* AlSiTe (R-3m): r2SCAN + spin-orbit coupling (remark: The undoped crystal's own electrons and holes change the coefficient by 10 μV/K or more up to 10¹⁸ per cm³ at 900 K, and the second set's often at heavier doping and lower temperature too. Those values hang on the gap, and on giving electrons and holes the same relaxation time. r2SCAN usually makes a gap too narrow. HSE06 gives these bands a gap of 1.44 eV) ratio of electrical conductivity to relaxation time at 600 K without doping 0.00016 ×10¹⁸ per Ω m s, ratio of electrical conductivity to relaxation time at 900 K without doping 0.011 ×10¹⁸ per Ω m s
* indium telluride (InTe) (P6_3/mmc): r2SCAN shear modulus 10 GPa, Young's modulus (Y) 24 GPa